{"compound": "SrMgB2O5", "space_group": "P21/c", "system": "(001) surface, ending in O over Sr, from the bulk band edges", "method": "r2SCAN", "E_vac − E_VBM [eV]": 6.18}
{"compound": "LaCuAuSn2", "space_group": "P4/nmm", "method": "r2SCAN", "V/N [Å3/atom]": 22.8}
{"compound": "LaY2Mg3", "space_group": "P4/mmm", "method": "r2SCAN", "CIELAB lightness L*": 79, "colour parameter a*": 2, "CIELAB b*": -1, "C* value in CIELAB color space": 2}
{"compound": "Au1 K1 Na2 S2", "space_group": "Pnnm", "method": "PBEsol", "average electron effective mass [m₀]": 0.80}
{"compound": "(011) C2 Mn2 Mo1 surface", "space_group": "Cmcm", "method": "r2SCAN", "vacuum work function [eV]": 4.15}
{"compound": "TiV2C", "space_group": "P4/nmm", "system": "(111) surface", "method": "r2SCAN", "vacuum work function [eV]": 3.94}
{"compound": "(010) Al1 Cu1 S1 Te1 surface", "space_group": "Cc", "method": "HSE06, as a correction to r2SCAN+rVV10", "surface HSE06 ionisation potential (IP) [eV]": 5.92, "depth of the HSE06 conduction band edge below the vacuum level at the most stable surface [eV]": 3.41}
{"compound": "Au3InSb2", "space_group": "I4/mmm", "system": "+1.8% shear strain between [100] and [001]", "method": "r2SCAN+D4", "DOS near EF (about ±0.2 eV) [states/eV per atom]": 0.390}
{"compound": "TiRuAuPt", "space_group": "Pmmm", "method": "r2SCAN", "DOS near EF (about ±0.2 eV) [states/eV per atom]": 0.654, "Fermi velocity averaged over the Fermi surface [10⁵ m/s]": 3.381, "free-carrier plasma energy averaged over all directions [eV]": 4.185, "bulk resistivity × MFP, directional mean [10⁻¹⁶ Ω m²]": 12.02}
{"compound": "Au1 Mg1 Sc2", "space_group": "P4/mmm", "method": "r2SCAN", "nearest-neighbour Sc–Au distance [Å]": 2.94, "nearest-neighbour Sc–Mg distance [Å]": 3.08}
{"compound": "Ba1 Br8 Pb2 Sn1", "space_group": "P2/m", "method": "r2SCAN+rVV10", "E_hull [meV atom⁻¹]": 73, "cohesive energy of the solid [eV per atom]": 3.28, "density [g/cm3]": 4.88, "formation energy per atom including spin-orbit coupling [eV per atom]": -1.250}
{"compound": "In1 La4 N1 Sn1", "space_group": "Cmcm", "method": "r2SCAN", "remark": "metallic, and in good metals electrons carry most of the heat", "Pugh's ratio B/G": 2.06, "longitudinal elastic wave velocity (vl) [km/s]": 3.82, "vt [km/s]": 2.07, "mean sound velocity vm [km/s]": 2.31, "ΘD [K]": 220, "minimal lattice thermal conductivity (k_min) [W m⁻¹ K⁻¹]": 0.45}
{"compound": "RbCaNpBr6", "space_group": "P-31c", "method": "r2SCAN+rVV10", "Np local moment [μB]": 3.76}
{"compound": "Hf2 Ni4 Si4 Ti1", "space_group": "Immm", "method": "r2SCAN", "absorptive part ε2 of the interband dielectric function averaged from 800 to 2500 nm": 34}
{"compound": "Ag3 Pd4 Sb1", "space_group": "I4/mmm", "method": "r2SCAN", "remark": "elastically unstable", "elastic tensor component C11 [GPa]": 228, "elastic tensor component C12 [GPa]": 62.5, "elastic tensor component C13 [GPa]": 121, "elastic tensor component C33 [GPa]": 172, "elastic tensor component C44 [GPa]": 55.0, "elastic tensor component C66 [GPa]": -4.5}
{"compound": "Cs4 Se14 Zr3", "space_group": "C2/c", "method": "r2SCAN+rVV10", "E_hull [meV atom⁻¹]": 0.0, "cohesive energy of the solid [eV per atom]": 4.04, "density [g/cm3]": 4.73}